Simulation summary

formula & symmetry & case & method & share of the lattice thermal conductivity that is tunnelling between modes at 200 K by the Boltzmann equation in a learned potential [%] & share of the heat-carrying phonons' scattering that is by four-phonon collisions at 200 K by the Boltzmann equation in a learned potential [%] & free path beyond which half of the heat is carried at 200 K by the Boltzmann equation in a learned potential [nm] \\
\hline
RbNaI2 & R-3m & temperature: 200 & Boltzmann equation in PET-MAD, on a structure that the potential relaxed and DFT didn't & 7 & 16 & 8.7 \\